formula  symmetry  functional  result
AlInP$_{2}$  P$\bar{4}$m2, tetragonal  GFN1-xTB (tight binding)  volume of the conventional unit cell 95.02 Å³; number of atoms in the cell 4
Nb$_{5}$Al$_{2}$C$_{3}$  R$\bar{3}$m, rhombohedral  PBEsol  volume of the conventional unit cell (hexagonal axes) 409.5 Å³; number of formula units Z 3
Pb$_{2}$GeSe$_{4}$  Ama2, orthorhombic  PBEsol  volume of the conventional unit cell (28 atoms) 760.3 Å³; volume per atom 27.15 Å³
6R-plumbous iodide  R$\bar{3}$m, rhombohedral  rev-vdW-DF2  volume of the conventional unit cell (hexagonal axes, Z = 3) 384.8 Å³; volume per atom 42.76 Å³
Hf$_{2}$S$_{3}$Se  Pm, monoclinic  PET-MAD-S 1.6+D3(BJ) (machine-learned potential)  volume of the conventional unit cell (6 atoms) 138.6 Å³
ScPd$_{6}$Si$_{4}$  P$\bar{6}$m2, hexagonal  r²SCAN  volume of the conventional unit cell (11 atoms) 164.3 Å³
SrTlO$_{6}$I  P312, trigonal  PBEsol  volume of the conventional unit cell (Z = 1) 137.6 Å³
BaCa$_{3}$S$_{4}$  P4/mmm, tetragonal  SevenNet-l3i5+D3(BJ) (machine-learned potential)  volume of the conventional unit cell 203.0 Å³; number of formula units Z 1
BaMg$_{2}$AgIn  I4mm, tetragonal  vdW-DF  volume of the conventional unit cell (Z = 2) 300.7 Å³
S  P3121  r2SCAN+D4  volume of the conventional unit cell 75.56 Å³; number of atoms in the cell 3
Ni3Ge2  P-6m2  PET-OMat-S (machine-learned potential)  volume of the conventional unit cell 65.82 Å³; number of atoms in the cell 5
LiHf$_{2}$Cl$_{6}$  P$\bar{3}$1m, trigonal  HISS  volume of the conventional unit cell 194.3 Å³; number of formula units Z 1
ZrNiGe  P$\bar{6}$2m, hexagonal  r²SCAN  volume of the conventional unit cell (Z = 3) 140.1 Å³
RaSeCl$_{6}$  R$\bar{3}$m, rhombohedral  r2SCAN+rVV10  volume of the conventional unit cell (hexagonal axes, Z = 3) 645.6 Å³; volume per atom 26.90 Å³
Cu$_{2}$PSe$_{4}$F  P$\bar{4}$2m, tetragonal  r2SCAN+rVV10  volume of the conventional unit cell (48 atoms) 993.6 Å³
BaScZr$_{2}$N$_{4}$  R$\bar{3}$m, rhombohedral  r²SCAN  volume of the conventional unit cell (hexagonal axes) 329.3 Å³; number of formula units Z 3
CdHgS$_{2}$  R3m, rhombohedral  PBEsol  volume of the conventional unit cell (hexagonal axes) 604.4 Å³; number of formula units Z 6; volume per atom 25.18 Å³
SrZn$_{2}$Ga$_{2}$  P4/nmm, tetragonal  PBEsol  volume of the conventional unit cell 197.1 Å³; number of formula units Z 2
Cs$_{2}$AgAs  Cmcm, orthorhombic  SevenNet-0 (machine-learned potential)  volume of the conventional unit cell (Z = 4) 616.4 Å³
hexagonal close-packed zinc metal  -  PBEsol  volume of the conventional unit cell 28.76 Å³; number of atoms in the cell 2; volume per atom 14.38 Å³
RbLiTeF$_{6}$  P312, trigonal  PBEsol+D3  volume of the conventional unit cell 157.4 Å³; number of formula units Z 1; volume per atom 17.49 Å³
ScSbSe$_{2}$  R$\bar{3}$m, rhombohedral  r2SCAN+rVV10  volume of the conventional unit cell (hexagonal axes, 12 atoms) 316.4 Å³
AgTlSiSe$_{4}$  I$\bar{4}$, tetragonal  PBE0  volume of the conventional unit cell 371.7 Å³; number of formula units Z 2
ZrNb$_{2}$Ru$_{3}$  Cmmm, orthorhombic  r²SCAN  volume of the conventional unit cell (Z = 2) 195.2 Å³; volume per atom 16.27 Å³